Calculated properties

thallium copper zirconium fluoride TlCuZrF7 (space group No. 63) by r²SCAN -> electron density of states mass 29 m_e, effective density of conduction states at 300 K 3.9e+21 per cm³, distance to the next conduction band of its spin 0.01 eV, hole density of states mass 19 m_e, effective density of valence states at 300 K 2.1e+21 per cm³, distance to the next valence band of its spin 0.00 eV
Ba5SeS4 (space group No. 71) by r2SCAN+rVV10 shifted to the HSE06 gap -> onset of direct absorption at 1 per μm 3.12 eV, calculated onset above band gap 0.12 eV, onset of direct absorption at 10 per μm 3.45 eV, direct absorption at 589 nm 0.00 per μm, efficiency of an ideal solar cell 0.5 μm thick by direct absorption 3.3 %
TmPS (space group No. 62) by r²SCAN (remark: 4f levels left out) -> energy above hull 0.0 meV/atom, density 6.74 g/cm³
KSb2Cl7 (space group No. 2) by r2SCAN+SOC -> valence spin splitting 0.00 meV, valence spin splitting coefficient α 0.00 eV Å, conduction spin splitting 0.00 meV, conduction spin splitting coefficient α 0.00 eV Å